Computed values

CaBaSiS4 (Pnma, No. 62) by r2SCAN meta-GGA -> unit cell volume (Z = 4) 756.3 Å³